Computed values

With r²SCAN+U+rVV10, we obtain for the thallium silver chromium chloride Tl2AgCrCl6 (#12) a unit cell volume of 490.6 Å³ and a number of formula units Z of 2.

Calculations on the cesium cerium bromide Cs2Ce3Br8 (#2) with r²SCAN+U yield a cell volume (Z = 1) of 538.3 Å³ and a volume per atom of 41.41 Å³.

Calculations on AsOBr (#4) with r²SCAN+D4 yield a cell volume V of 144.5 Å³ and a number of atoms in the cell of 6.

With PET-OMAD-S (machine-learned potential), we obtain for HgCu2SiTe2S2 (#42) a unit cell volume of 734.5 Å³ and a number of atoms in the cell of 32.

Calculations on Al5P2Sb3 (#160) with HSE06 yield a cell volume (hexagonal axes, 30 atoms) of 767.7 Å³.

Calculations on Ga15AlSn7SiO40 (Pm) with r²SCANh yield a unit-cell volume (64 atoms) of 743.0 Å³ and a volume per atom of 11.61 Å³.

Calculations on Magnéli phase V5O9 with SCAN yield a unit-cell volume (28 atoms) of 279.2 Å³.

Calculations on the Mn-Fe-Pt compound MnFe2Pt (#166) with HSE06 (remark: not the ground state) yield a volume of the unit cell (hexagonal axes, Z = 3) of 173.6 Å³.

Calculations on GaInAg2Te2Se2 (#5) with HSE06+D3 yield a volume of the unit cell of 447.8 Å³ and a number of atoms in the cell of 16.

With MACE-MPA-0 (machine-learned potential), we obtain for the strontium silver oxide SrAgO2 (#123) a conventional cell volume (Z = 1) of 61.35 Å³.

With r²SCAN-L, we obtain for FeNi5 (P4/mmm) a cell volume V of 65.03 Å³ and a number of formula units Z of 1.

Calculations on boron monoselenide (#42) with PET-MAD-S 1.6+D3(BJ) (machine-learned potential) yield a volume of the conventional unit cell (Z = 8) of 256.1 Å³.

Calculations on the Mo-Ir-Ru-Al compound Mo2IrRu5Al4 (#139) with PBEsol yield a unit cell volume (24 atoms) of 326.2 Å³ and a volume per atom of 13.59 Å³.

Calculations on the cesium rubidium selenide CsRbSe5 (#19) with r²SCAN+rVV10 yield a unit cell volume of 914.2 Å³, a number of atoms in the cell of 28 and a volume per atom of 32.65 Å³.

Calculations on the hafnium germanide HfGe (#63) with PET-OMAD-S (machine-learned potential) yield a unit cell volume (Z = 4) of 143.2 Å³ and a volume per atom of 17.89 Å³.

Calculations on Fe2NbIn (Fm-3m) with r²SCAN+rVV10 yield a cell volume (16 atoms) of 241.0 Å³.

Calculations on YHfSb (I4/mmm) with HSE06 yield a unit cell volume of 299.1 Å³, a number of formula units Z of 4 and a volume per atom of 24.93 Å³.

Calculations on HgSnSe2 (R-3m) with PBE yield a cell volume (hexagonal axes) of 310.9 Å³, a number of formula units Z of 3 and a volume per atom of 25.91 Å³.

With PBE+U, we obtain for Eu3Ga2As4 (C2/c) a cell volume V (36 atoms) of 973.1 Å³.

Calculations on the magnesium tantalum boride MgTaB4 (#191) with PBEsol yield a unit cell volume of 55.68 Å³, a number of formula units Z of 1 and a volume per atom of 9.280 Å³.

Calculations on PbB2HfSe6 (R-3) with MACE-MPA-0 (machine-learned potential) yield a cell volume (hexagonal axes, 30 atoms) of 772.6 Å³ and a volume per atom of 25.75 Å³.

With r²SCAN+U, we obtain for the nickel vanadium oxide NiV3O8 (#1) a cell volume V of 136.9 Å³, a number of formula units Z of 1 and a volume per atom of 11.41 Å³.

With r²SCAN+D4, we obtain for tritellurium dichloride (#14) a volume of the conventional unit cell (20 atoms) of 629.4 Å³.

Calculations on Al4AuAg5Si4O18 (#141) with r2SCAN yield a unit cell volume of 2266 Å³ and a number of atoms in the cell of 128.

Calculations on the Nb-Mo-Pd compound Nb7Mo2Pd (#166) with rev-vdW-DF2 yield a unit-cell volume (hexagonal axes) of 510.0 Å³ and a number of formula units Z of 3.

Calculations on the tantalum niobium vanadium nitride TaNb3V2N6 (#156) with MACE-MPA-0 (machine-learned potential) yield a volume of the conventional unit cell of 123.0 Å³ and a number of atoms in the cell of 12.

With PBEsol, we obtain for the tantalum lead sulfide TaPbS2 (#194) a cell volume V (Z = 2) of 169.6 Å³.

With r2SCAN, we obtain for the cerium iron cobalt boride CeFeCoB6 (#44) a volume of the unit cell (18 atoms) of 162.2 Å³.

With rVV10, we obtain for chromium selenide bromide (#156) a unit cell volume of 70.70 Å³ and a number of atoms in the cell of 3.

With r2SCAN, we obtain for Hf6CO (#163) a unit cell volume of 281.9 Å³ and a number of formula units Z of 2.

With r2SCAN, we obtain for ZnHf4C2P (#187) a volume of the conventional unit cell of 126.0 Å³ and a number of formula units Z of 1.

With HSE06+D3, we obtain for (CH4ON2)2(As4O6) (#115) a volume of the unit cell of 482.0 Å³ and a number of formula units Z of 1.